Computed values

| compound | space group | method | result |
|---|---|---|---|
| La3AmO7 | Cmcm | r2SCAN | electron mass parallel to the c-axis 3.7 m_e |
| monoclinic NpUK2S6 | P21/c | r²SCAN+rVV10 | me* at 3° from the (100) plane normal 19 m_e; conduction-band effective mass along b 24 m_e; electron effective mass in a direction tilted 3 degrees from the c axis 28 m_e |
| trigonal Rb3SmB2O6 | P-3m1 | r2SCAN | mn* parallel to the (001) plane 0.66 m_e; electron mass parallel to the c-axis 0.41 m_e |
| monoclinic NbMnLaSrO6 | Pc | r²SCAN+U | conduction-band effective mass along b 3.8 m_e; me* at 14° from the ab-plane normal 4.3 m_e; electron m* at 14° relative to the a axis 5.6 m_e |
| hexagonal MnK6Te4 | P63mc | r²SCAN+rVV10 | mn* parallel to the (001) plane 0.40 m_e; electron mass parallel to the c-axis 0.51 m_e |
| CsAlPo2 | C2/c | r²SCAN+rVV10 | me* at 8° from the ab-plane normal 0.43 m_e; electron m* at 8° relative to the a axis 0.61 m_e; conduction-band effective mass along b 1.4 m_e |
| grattarolaite (Fe3O3(PO4)) | R3m | r²SCAN+U | mn* parallel to the (001) plane 26 m_e; electron mass parallel to the c-axis 26 m_e |
| monoclinic TlBSe3 | Cc | r2SCAN | me* at 13° from the ab-plane normal 0.27 m_e; conduction-band effective mass along b 0.43 m_e; electron m* at 13° relative to the a axis 0.79 m_e |
| tetragonal GaInCu2Te4 | I-42m | r²SCAN+rVV10 | mn* parallel to the (001) plane 0.16 m_e; electron mass parallel to the c-axis 0.20 m_e |
| orthorhombic NpMgSr2S5 | Cmc21 | r2SCAN | electron effective mass along a 3.1 m_e; electron mass parallel to the c-axis 26 m_e; conduction-band effective mass along b 30 m_e |
| MnAl2SeS3 | P1 | r2SCAN | electron effective mass in a direction tilted 2 degrees from the c axis 1.0 m_e; effective electron mass at 7° to the b* axis 1.9 m_e; me* at 20° from the (100) plane normal 4.1 m_e |
| orthorhombic Cs5As2Br2 | Cmce | r²SCAN+rVV10 | conduction-band effective mass along b 1.5 m_e; electron mass parallel to the c-axis 1.5 m_e |